First-principles data

1. W2FeO6 [Immm, no. 71]: r2SCAN shear elastic modulus 83 GPa, Young modulus 219 GPa
2. HoSeO3F [P21/c, no. 14]: r2SCAN Pugh's ratio B/G 1.52, longitudinal wave velocity 4.62 km s⁻¹, shear wave velocity 2.73 km s⁻¹, average sound velocity 3.03 km s⁻¹, Debye temp. 381 K, minimum lattice thermal conductivity 1.0 W/m-K
3. Al12Zr2HfC12 [P-31m, no. 162]: HSE06 computed E_gap with SO coupling 0.33 eV
4. ScYO2F2 [P21, no. 4]: r2SCAN magnetic moment per atom 0.00 μ_B/atom